Simulation summary

rigid-ion Morse (force field) predicts that BaCaZrTiO6 (space group F-43m, No. 216) has a conventional cell volume of 528.2 Å³ and a number of atoms in the cell of 40.